Formula, Space group, System, Theory, Remark, Calculated smallest direct gap [eV]
(010) CsRbIn2O2 surface, Cm, 7.1 Å thick film, HSE06, "doubtful: the cells may differ in a second way, such as a distortion that only some of them made, so their differences needn't come from the stated change", 1.599
CsRbS, R-3m, -, mBEEF, -, 2.708